DFT results

| compound | symmetry | functional | conventional cell volume [Å³] | number of atoms in the cell |
|---|---|---|---|---|
| Hf2Ge2TeO | P4mm | r2SCAN | 109.4 | 6 |